rVV10 gives Eu$_{3}$In$_{2}$P$_{4}$ (Pnnm) a ΔE$_{f}$ of -0.88 eV per atom.
DD-RSH-CAM gives hydrogen at an interstitial site in YInF$_{6}$ (Fm$\bar{3}$m) an ε(-/+) − E$_{v}$ of 9.47 eV and an E$_{c}$ − ε(-/+) of 3.80 eV.
r2SCAN+rVV10 predicts that PaH$_{2}$I$_{2}$ (R$\bar{3}$m) has a magnetization M of 0.20 Bohr magnetons per atom.
DFT-r2SCAN predicts that Mn$_{5}$Co$_{4}$B$_{2}$ (I4$_{1}$/amd) has a ΔE$_{f}$ of -0.24 eV per atom.
DFT-r2SCAN predicts that LaFe$_{2}$SiN (Cmcm) has a calculated band gap of 0.00 eV.
r2SCAN+SOC gives CrIr$_{3}$ (Pm$\bar{3}$m) (biaxially strained by -1.5% in the (110) plane) a magnetization M of 0.35 Bohr magnetons per atom.
r2SCAN shifted to the HSE06 gap predicts that K2RuBr2F4 (C2/m) has a calculated absorption onset energy minus bandgap of 0.14 eV, a lowest photon energy with direct absorption coefficient α$_{dir}$ ≥ 10 μm⁻¹ of 2.13 eV, an α$_{dir}$(589 nm) of 6.6 per μm and a theoretical maximum power conversion efficiency of a 0.5 μm thick solar cell from direct absorption of 8.1 %.
DFT-PBEsol gives Hf2Cr3Mn (R-3m) (+3.6% uniaxial strain along [11-20], other dimensions held) a minimum optical phonon frequency ω$_{min}$ at the Γ point (imaginary modes negative) of 147.1 cm⁻¹.